Calculated properties

According to PET-OMAD-S (machine-learned potential), BeO (beryllium monoxide) [P4_2/mnm] has a θ_D^el of 1083 K. When BeO (P63mc) is measured, the Debye temperature is 1173 K (approximate).
At the PBEsol level, Ba3PbSe4 [Pm-3m] shows a θ_D^el of 201.9 K.
According to PBEsol, TiWN [P3m1] has a θ_D^el of 513.0 K.
At the PBEsol level, wurtzite boron monophosphide [P6_3mc] shows a θ_D^el of 1066 K. In the lab, BP (F-43m) shows a Debye temperature of 985 K.
At the PBEsol level, MoTaW2 [P4mm] shows a θ_D^el of 365.6 K.
At the PBEsol level, TaWMoRu [F-43m] shows a θ_D^el of 379.9 K.
At the r2SCAN level, TaCo2Al [P4/mmm] shows a θ_D^el of 447.2 K.
According to PBEsol, TiSiO4 [F-43m] has a θ_D^el of 453.3 K.
According to PBEsol, Ba2AlTaO6 [Fm-3m] has a θ_D^el of 526.7 K.
At the r2SCAN level, WMoC [P3m1] shows a θ_D^el of 504.6 K.
At the PBEsol level, Hf2Au [I4/mmm] shows a θ_D^el of 245.6 K.
According to LDA, K4HI3 [Pm-3m] has a θ_D^el of 159.2 K.
According to PET-OMAD-S (machine-learned potential), HfNb3B8 [P6/mmm] has a θ_D^el of 761.4 K.
According to PBEsol, L10 PtZn [P4/mmm] has a θ_D^el of 303.8 K.
At the SevenNet-0 (machine-learned potential) level, In6NP5 [C222] shows a θ_D^el of 249.7 K.
According to PBE, Sc4SeN3 [Pm-3m] has a θ_D^el of 672.8 K.